First-principles data

Cl₁₀Hg₃Rb₄ (I4/mmm, #139) | r²SCAN+rVV10 | mean Bader basin volume V_Bader of Rb 29.7 Å^3 | mean Bader basin volume V_Bader of Hg 18.8 Å^3 | mean Bader basin volume V_Bader of Cl 32.2 Å^3
Ce₂LaLiN₄ (Cmcm, #63) | r²SCAN | mean Bader basin volume V_Bader of Li 2.9 Å^3 | mean Bader basin volume V_Bader of La 20.3 Å^3 | mean Bader basin volume V_Bader of Ce 16.5 Å^3 | mean Bader basin volume V_Bader of N 15.7 Å^3
Al₂MgPd (Cmcm, #63) | r²SCAN | mean Bader basin volume V_Bader of Mg 6.4 Å^3 | mean Bader basin volume V_Bader of Pd 34.7 Å^3 | mean Bader basin volume V_Bader of Al 13.7 Å^3
I₆SbY (C2, #5) | r²SCAN+rVV10 | mean Bader basin volume V_Bader of Y 15.9 Å^3 | mean Bader basin volume V_Bader of Sb 22.8 Å^3 | mean Bader basin volume V_Bader of I 49.3 Å^3
Pd₁₅Y₄Zr (P4/mmm, #123) | r²SCAN | mean Bader basin volume V_Bader of Y 13.2 Å^3 | mean Bader basin volume V_Bader of Zr 12.6 Å^3 | mean Bader basin volume V_Bader of Pd 18.2 Å^3
CrPt6Sn (P4/mmm) | r²SCAN | mean Bader basin volume V_Bader of Cr 9.6 Å^3 | mean Bader basin volume V_Bader of Pt 16.9 Å^3 | mean Bader basin volume V_Bader of Sn 13.4 Å^3
Ag₃Sb₄ScSr₂ (P4̄m2, #115) | r²SCAN+rVV10 | mean Bader basin volume V_Bader of Sr 21.4 Å^3 | mean Bader basin volume V_Bader of Sc 14.2 Å^3 | mean Bader basin volume V_Bader of Ag 23.8 Å^3 | mean Bader basin volume V_Bader of Sb 34.5 Å^3
As₂BaMg₂ (Fddd, #70) | r²SCAN+rVV10 | mean Bader basin volume V_Bader of Ba 30.1 Å^3 | mean Bader basin volume V_Bader of Mg 6.9 Å^3 | mean Bader basin volume V_Bader of As 45.9 Å^3
NiPd₂Sc₃Sn₃ (P6̄2m, #189) | r²SCAN | mean Bader basin volume V_Bader of Sc 11.4 Å^3 | mean Bader basin volume V_Bader of Ni 15.7 Å^3 | mean Bader basin volume V_Bader of Pd 24.3 Å^3 | mean Bader basin volume V_Bader of Sn 23.2 Å^3
CaHf₇O₁₅ (P1, #1) | r²SCAN | mean Bader basin volume V_Bader of Ca 11.2 Å^3 | mean Bader basin volume V_Bader of Hf 9.9 Å^3 | mean Bader basin volume V_Bader of O 12.5 Å^3
CrFe₃O₂₄P₆V₂ (P1, #1) | r²SCAN+U | mean Bader basin volume V_Bader of Fe 7.5 Å^3 | mean Bader basin volume V_Bader of Cr 7.6 Å^3 | mean Bader basin volume V_Bader of V 9.0 Å^3 | mean Bader basin volume V_Bader of P 2.8 Å^3 | mean Bader basin volume V_Bader of O 14.8 Å^3
C13H14N4OS (P21) | r²SCAN+rVV10 | mean Bader basin volume V_Bader of C 9.4 Å^3 | mean Bader basin volume V_Bader of H 6.2 Å^3 | mean Bader basin volume V_Bader of O 17.3 Å^3 | mean Bader basin volume V_Bader of N 13.2 Å^3 | mean Bader basin volume V_Bader of S 26.0 Å^3
Ga₉Sr₅ (R3̄m, #166) | r²SCAN | mean Bader basin volume V_Bader of Sr 20.4 Å^3 | mean Bader basin volume V_Bader of Ga 25.8 Å^3
InLa₂Ni₂Pd₅ (P4/mbm, #127) | r²SCAN | mean Bader basin volume V_Bader of La 19.5 Å^3 | mean Bader basin volume V_Bader of Ni 12.6 Å^3 | mean Bader basin volume V_Bader of Pd 19.0 Å^3 | mean Bader basin volume V_Bader of In 18.9 Å^3
CoRhY₂Zn (Imm2, #44) | r²SCAN | mean Bader basin volume V_Bader of Y 16.0 Å^3 | mean Bader basin volume V_Bader of Co 19.9 Å^3 | mean Bader basin volume V_Bader of Rh 25.3 Å^3 | mean Bader basin volume V_Bader of Zn 18.8 Å^3
La₂ScY (C2/m, #12) | r²SCAN | mean Bader basin volume V_Bader of La 34.9 Å^3 | mean Bader basin volume V_Bader of Y 28.8 Å^3 | mean Bader basin volume V_Bader of Sc 30.7 Å^3